PBEsol+SOC gives Ti2TaV3C4 (P-3m1) (at 16 GPa) a magnetization M of 0.16 Bohr magnetons per atom. r2SCAN meta-GGA gives NaAgOsCl6 (P-31c) a magnetization M of 0.00 Bohr magnetons per atom. optB88-vdW predicts that 1T-VSe2 (P-3m1) has a magnetization M of 0.23 Bohr magnetons per atom. r2SCAN meta-GGA predicts that Pd3B (C2/m) has a magnetization M of 0.00 Bohr magnetons per atom. r2SCAN meta-GGA predicts that CdPtRh2O6 (Cmmm) has a magnetization M of 0.15 Bohr magnetons per atom. r2SCAN meta-GGA gives NpFeC2 (Amm2) a magnetization M of 0.00 Bohr magnetons per atom. r2SCAN meta-GGA gives Cs4RbCd3F12 (Im-3m) a magnetization M of 0.05 Bohr magnetons per atom. r2SCAN meta-GGA predicts that Fe3CoGa (Cm) has a magnetization M of 1.91 Bohr magnetons per atom. HSE06 hybrid DFT predicts that SrV2MoO8 (C2/m) has a magnetization M of 0.17 Bohr magnetons per atom. r²SCAN+rVV10 predicts that C16H16ClMnN2O3 (P21) has a magnetization M of 0.00 Bohr magnetons per atom. r2SCAN meta-GGA predicts that LaCoIn5 (P4/mmm) has a magnetization M of 0.00 Bohr magnetons per atom. DFT (PBEsol) predicts that Ce2FeCo3P4 (C222) has a magnetization M of 0.18 Bohr magnetons per atom.